Computed values

Calculations on ScNiPdZn (F-43m) with DFT-r2SCAN yield a real permittivity ε′ at 633 nm of -4.5 and an ε2 at 633 nm of 11.
With DFT-r2SCAN, we obtain for Pd4In3Sn (Im-3m) a real permittivity ε′ at 633 nm of -10 and an ε2 at 633 nm of 14.
With DFT-r2SCAN, we obtain for intermetallic SrZn2 (Imma) a real permittivity ε′ at 633 nm of -5.0 and an ε2 at 633 nm of 23.
With DFT-r2SCAN, we obtain for palladium platinum antimonide (Pd2Pt9Sb) (P4/mmm) a real permittivity ε′ at 633 nm of -15 and an ε2 at 633 nm of 23.